Calculated properties

TeCl [C2/m] by r2SCAN+rVV10 => energy above hull 29 meV/atom, cohesive energy 2.40 eV/atom, density 4.61 g/cm³, formation energy with spin-orbit coupling -0.484 eV/atom
CuAuSe2 [C2/m] by r2SCAN+rVV10 => plasma frequency 2.94 eV, rms Fermi velocity 5.73 ×10⁵ m/s, resistivity times mean free path 34.1 ×10⁻¹⁶ Ω m², lowest plasma frequency 1.52 eV, highest plasma frequency 3.50 eV, resistivity times mean free path along best axis 24.8 ×10⁻¹⁶ Ω m²
AcZn [Pm$\bar{3}$m], (110) face by RPBE => adsorption energy of whole N2 in RPBE -0.63 eV
CuBe2AlTe4 [I-42m], (102) surface by r2SCAN+rVV10 => surface energy 0.55 J/m2
Mn$_2$ZnAl [P4/mmm] by DFT-r2SCAN => shear modulus 61 GPa, Young's modulus 151 GPa
indium monosulfide (InS) [P6$_3$/mmc] by r2SCAN+rVV10 => rms displacement along one axis at 0 K (In) 0.043 Å, rms displacement along one axis at 0 K (S) 0.053 Å
Sr$_2$Cu$_3$O$_4$Br$_2$ [I4/mmm] by r2SCAN shifted to the HSE06 gap => theoretical onset above band gap 1.12 eV, onset of direct absorption at 10 per μm 3.51 eV, direct absorption at 589 nm 0.00 per μm, efficiency of an ideal solar cell 0.5 μm thick by direct absorption 0.8 %
Nb3CAs [Cmcm] by DFT-r2SCAN => nearest neighbours (Nb–C) 2.13 Å, nearest neighbours (Nb–As) 2.63 Å
wollastonite (CaSiO3) [P-1] by r2SCANh => formation energy -3.30 eV/atom; vs experiment: formation enthalpy -378.6 kcal/mol (β (wollastonite), 298 K)
Co$_{15}$Cr(TeO$_3$)$_8$F$_{16}$ [P1] by r2SCAN+U => shear modulus 42 GPa, Young's modulus 107 GPa
Ti$_4$CrIr$_3$ [P4/mmm] by DFT-r2SCAN => sizes of spin moments (with spin-orbit coupling, Cr) 1.02 μB, net spin moment (with spin-orbit coupling) 0.47 μB per formula unit
MnCo$_2$Si [Fm$\bar{3}$m], constrained to the MnRh$_2$Si lattice by DFT-r2SCAN => density of states within about 0.2 eV of the Fermi level 0.530 states/eV per atom, mean Fermi velocity 3.881 10⁵ m/s, spin polarisation near the Fermi level 19.29 %, shear modulus (Hill average) 59.71 GPa, Young's modulus (Hill average) 139.7 GPa, elastic constant C11 136.8 GPa
Mg$_6$GaBi$_3$ [Pbam] by r2SCAN+rVV10 => states at the Fermi level 0.17 per eV per atom
CdI$_2$Cl$_8$ [C2/c] by r2SCAN+rVV10 => theoretical band gap 2.35 eV
RbCoScS$_3$ [P2$_1$/m] by r2SCAN shifted to the HSE06 gap => theoretical onset above band gap 0.52 eV, onset of direct absorption at 10 per μm 2.75 eV, direct absorption at 589 nm 0.00 per μm, efficiency of an ideal solar cell 0.5 μm thick by direct absorption 6.3 %
pyrite FeS2 [Pa-3] by DFT-r2SCAN => isotropic shear modulus 145 GPa, isotropic Young's modulus 332 GPa, isotropic Poisson's ratio 0.145, elastic constant C11 407 GPa, elastic constant C12 29.8 GPa, elastic constant C13 29.8 GPa; vs experiment: shear modulus 125.8 GPa (pyrite), Young's modulus 286.8 GPa (pyrite, 298 K, average value), Poisson's ratio 0.16 (pyrite, isotropic mean value for mineral), C11 381.8 GPa (cubic, single crystal), C12 31 GPa (single crystal, ultrasonic)